At the r2SCAN+U shifted to the HSE06 gap level, TiV₂O₆ [C2/m, #12] shows a refractive index n at 25° from [100] (λ = 589 nm) of 2.38, a n_b(589 nm) of 2.47 and a RI at 589 nm (22° from the c axis) of 2.53.
At the r2SCAN shifted to the HSE06 gap level, Sr₂CeZrO₆ [P2₁/c, #14] shows a refractive index (589 nm, nearly ⊥ ab plane) of 2.03, a n_b(589 nm) of 2.04 and a refractive index n at 9° from [100] (λ = 589 nm) of 2.04.
According to r2SCAN shifted to the HSE06 gap, HgZnPdF₆ [P-31c, #163] has a RI at 589 nm (polarization ⊥ c) of 1.73 and a refractive index n in the crystallographic c direction at λ = 589 nm of 1.69.
At the r2SCAN+rVV10 shifted to the HSE06 gap level, PbEr₂Se₄ [Pnma, #62] shows an index of refraction along a at a wavelength of 589 nm of 3.08, a n_b(589 nm) of 3.10 and a refractive index n in the crystallographic c direction at λ = 589 nm of 3.10.
According to r2SCAN+U shifted to the HSE06 gap, Ba2CaCuMn2F14 [C2/c] has a RI at 589 nm (19° from the c axis) of 1.55, a n_b(589 nm) of 1.57 and a refractive index n at 23° from [100] (λ = 589 nm) of 1.58.
At the r2SCAN shifted to the HSE06 gap level, KTlZnF₄ [I4mm, #107] shows a RI at 589 nm (polarization ⊥ c) of 1.70 and a refractive index n in the crystallographic c direction at λ = 589 nm of 1.69.
At the r2SCAN shifted to the HSE06 gap level, CsAs₃O₈ [C2/c, #15] shows a RI at 589 nm (26° from the c axis) of 1.75, a n_b(589 nm) of 1.76 and a refractive index n at 48° from [100] (λ = 589 nm) of 1.78.
According to r2SCAN shifted to the HSE06 gap, AgAlGeO₄ [I-4, #82] has a RI at 589 nm (polarization ⊥ c) of 1.73 and a refractive index n in the crystallographic c direction at λ = 589 nm of 1.72.
According to r2SCAN shifted to the HSE06 gap, Rb₆Si₁₀O₂₃ [Amm2, #38] has an index of refraction along a at a wavelength of 589 nm of 1.54, a n_b(589 nm) of 1.55 and a refractive index n in the crystallographic c direction at λ = 589 nm of 1.55.
At the r2SCAN shifted to the HSE06 gap level, Hg₂SiF₈ [C2/m, #12] shows a n_b(589 nm) of 1.55, a refractive index n at 29° from [100] (λ = 589 nm) of 1.63 and a RI at 589 nm (20° from the c axis) of 1.65.
At the r2SCAN shifted to the HSE06 gap level, CsTlGeF₆ [P312, #149] shows a RI at 589 nm (polarization ⊥ c) of 1.51 and a refractive index n in the crystallographic c direction at λ = 589 nm of 1.50.
At the r2SCAN shifted to the HSE06 gap with spin–orbit coupling level, BiInGeO5 [C2/c] shows a refractive index n at 11° from [100] (λ = 589 nm) of 2.18, a RI at 589 nm (34° from the c axis) of 2.22 and a n_b(589 nm) of 2.23.
According to r2SCAN shifted to the HSE06 gap, LaTiSbO₆ [P-31c, #163] has a RI at 589 nm (polarization ⊥ c) of 2.05 and a refractive index n in the crystallographic c direction at λ = 589 nm of 1.98.
According to r2SCAN+rVV10 shifted to the HSE06 gap, TcCl2F5 [P-1] has a refractive index n at 16° from [100] (λ = 589 nm) of 1.73, a n(589 nm) at 9° from the b axis of 1.93 and a RI at 589 nm (29° from the c axis) of 2.24.
According to r2SCAN shifted to the HSE06 gap, Ba2BiSbO6 [C2/m] has a n_b(589 nm) of 2.22, a refractive index n at 21° from [100] (λ = 589 nm) of 2.23 and a RI at 589 nm (14° from the c axis) of 2.25.
According to r2SCAN shifted to the HSE06 gap with spin–orbit coupling, LaPoF [P6₃/mmc, #194] has a RI at 589 nm (polarization ⊥ c) of 3.21 and a refractive index n in the crystallographic c direction at λ = 589 nm of 3.49.
At the r2SCAN+rVV10 shifted to the HSE06 gap level, Cs₄AgAuSb₂ [C2/m, #12] shows a n_b(589 nm) of 2.74, a RI at 589 nm (40° from the c axis) of 3.70 and a refractive index n at 40° from [100] (λ = 589 nm) of 4.30.
According to r2SCAN shifted to the HSE06 gap with spin–orbit coupling, RaPb₂BrF₅ [P4/nmm, #129] has a RI at 589 nm (polarization ⊥ c) of 1.99 and a refractive index n in the crystallographic c direction at λ = 589 nm of 1.93.
At the r2SCAN+U shifted to the HSE06 gap level, maricite-type sodium iron phosphate shows an index of refraction along a at a wavelength of 589 nm of 1.70, a n_b(589 nm) of 1.71 and a refractive index n in the crystallographic c direction at λ = 589 nm of 1.71. When it is measured, the refractive index is 1.695 (maricite, at 589 nm).
At the r2SCAN shifted to the HSE06 gap level, UV₂O₈ (uranyl metavanadate) [Pnma, #62] shows an index of refraction along a at a wavelength of 589 nm of 1.99, a n_b(589 nm) of 2.10 and a refractive index n in the crystallographic c direction at λ = 589 nm of 2.06.
According to r2SCAN+U+rVV10 shifted to the HSE06 gap, RbPbCrCl6 [P312] has a RI at 589 nm (polarization ⊥ c) of 1.87 and a refractive index n in the crystallographic c direction at λ = 589 nm of 1.80.
At the r2SCAN+rVV10 shifted to the HSE06 gap level, PtIr₂(NH₃)₁₀Cl₁₀ [C2/m, #12] shows a n_b(589 nm) of 1.88, a refractive index n at 33° from [100] (λ = 589 nm) of 1.91 and a RI at 589 nm (24° from the c axis) of 2.17.
According to r2SCAN shifted to the HSE06 gap with spin–orbit coupling, BiCl₂F [Immm, #71] has an index of refraction along a at a wavelength of 589 nm of 2.43, a n_b(589 nm) of 1.95 and a refractive index n in the crystallographic c direction at λ = 589 nm of 2.25.
At the r2SCAN+rVV10 shifted to the HSE06 gap level, NaLiOsBr6 [P-31c] shows a RI at 589 nm (polarization ⊥ c) of 1.98 and a refractive index n in the crystallographic c direction at λ = 589 nm of 2.15.
According to r2SCAN shifted to the HSE06 gap, Li8RhO6 [R-3] has a RI at 589 nm (polarization ⊥ c) of 2.01 and a refractive index n in the crystallographic c direction at λ = 589 nm of 1.52.
According to r2SCAN+rVV10 shifted to the HSE06 gap, C₁₅H₁₇F₂NO₂ [P2₁, #4] has a RI at 589 nm (42° from the c axis) of 1.58, a n_b(589 nm) of 1.79 and a refractive index n at 39° from [100] (λ = 589 nm) of 1.83.
At the r2SCAN shifted to the HSE06 gap level, Li2MnS3 [C2/m] shows a refractive index n at 43° from [100] (λ = 589 nm) of 3.02, a n_b(589 nm) of 3.79 and a RI at 589 nm (24° from the c axis) of 3.75.
At the r2SCAN shifted to the HSE06 gap level, BaSrLaBiO₆ [Pc, #7] shows a refractive index (589 nm, nearly ⊥ ab plane) of 2.03, a n_b(589 nm) of 2.07 and a refractive index n at 9° from [100] (λ = 589 nm) of 2.07.
At the r2SCAN shifted to the HSE06 gap level, Ca₆N₃HI₂ [P-3m1, #164] shows a RI at 589 nm (polarization ⊥ c) of 2.31 and a refractive index n in the crystallographic c direction at λ = 589 nm of 2.39.
At the r2SCAN shifted to the HSE06 gap level, Na4ZnNp3N8 [R-3m] shows a RI at 589 nm (polarization ⊥ c) of 3.16 and a refractive index n in the crystallographic c direction at λ = 589 nm of 2.35.
According to r2SCAN+rVV10 shifted to the HSE06 gap, KCaPmBr₆ [P-31c, #163] has a RI at 589 nm (polarization ⊥ c) of 1.79 and a refractive index n in the crystallographic c direction at λ = 589 nm of 1.77.
At the r2SCAN shifted to the HSE06 gap level, Ra₃ZnNb₂O₉ [P-3m1, #164] shows a RI at 589 nm (polarization ⊥ c) of 2.21 and a refractive index n in the crystallographic c direction at λ = 589 nm of 2.19.